Computed values

Within r2SCAN+rVV10, hexagonal La₃BiN (P6₃/mmc) is found to have an interband part of Im ε(ω) at a photon energy of 3 eV of 9.6 and an interband part of Im ε(ω) at a photon energy of 5 eV of 9.7.
Within DFT-r2SCAN, tetragonal Pd₁₂SnBi₃ (P4/mmm) is found to have an interband part of Im ε(ω) at a photon energy of 0.5 eV of 43, an interband part of Im ε(ω) at a photon energy of 0.75 eV of 21, an interband part of Im ε(ω) at a photon energy of 1 eV of 25, an interband part of Im ε(ω) at a photon energy of 1.25 eV of 32, an interband part of Im ε(ω) at a photon energy of 1.5 eV of 34 and an interband part of Im ε(ω) at a photon energy of 2 eV of 34.
Within DFT-r2SCAN, cubic TbAu₂In (Fm3̄m) is found to have an interband part of Im ε(ω) at a photon energy of 3 eV of 6.1 and an interband part of Im ε(ω) at a photon energy of 5 eV of 6.5.
Within DFT-r2SCAN, cubic Sc₃ZrN₃ (I4̄3m) is found to have an interband part of Im ε(ω) at a photon energy of 0.5 eV of 50, an interband part of Im ε(ω) at a photon energy of 0.75 eV of 28, an interband part of Im ε(ω) at a photon energy of 1 eV of 22, an interband part of Im ε(ω) at a photon energy of 1.25 eV of 19, an interband part of Im ε(ω) at a photon energy of 1.5 eV of 13 and an interband part of Im ε(ω) at a photon energy of 2 eV of 8.3.